First-principles data

BaBSe₃ (C2/m) was studied in r²SCAN+rVV10, where its density of states at the Fermi level equals 0.096 per eV per atom. Within r²SCAN, Y3NiPt2Zn3 (P-62m) is found to have a density of states at the Fermi level of 0.72 per eV per atom. Rh₄SnAs₃ (Imm2) was studied in r²SCAN, where its density of states at the Fermi level equals 0.36 per eV per atom. Cu₅P (C2/m) was studied in r²SCAN, where its density of states at the Fermi level equals 0.32 per eV per atom. Within r²SCAN, LaPdAuGe₂ (P4/nmm) is found to have a density of states at the Fermi level of 0.36 per eV per atom. Ti6BiN (R-3m) was studied in r²SCAN, where its density of states at the Fermi level equals 0.68 per eV per atom. Within r²SCAN, CaPt₂Si (Pnma) is found to have a density of states at the Fermi level of 0.31 per eV per atom. Within r²SCAN, YZn₁₀Ga₂ (Fmmm) is found to have a density of states at the Fermi level of 0.26 per eV per atom. Within r²SCAN, Mg₄Pd₃Au₂ (C2/m) is found to have a density of states at the Fermi level of 0.27 per eV per atom. Within r²SCAN, filled skutterudite PrOs₄As₁₂ is found to have a density of states at the Fermi level of 0.50 per eV per atom. Within r²SCAN, TiCuZn₁₁ (C2/m) is found to have a density of states at the Fermi level of 0.23 per eV per atom. Within r²SCAN, NiCu₂Zn₉ (P-1) is found to have a density of states at the Fermi level of 0.24 per eV per atom. Within r²SCAN, hcp palladium is found to have a density of states at the Fermi level of 1.37 per eV per atom. Within r²SCAN, BaRu4Ge4 (I4/m) is found to have a density of states at the Fermi level of 0.31 per eV per atom. MnTi₄S₈ (C2/m) was studied in r²SCAN, where its density of states at the Fermi level equals 0.35 per eV per atom. Within r²SCAN, Ti2Ge (P-62m) is found to have a density of states at the Fermi level of 0.54 per eV per atom.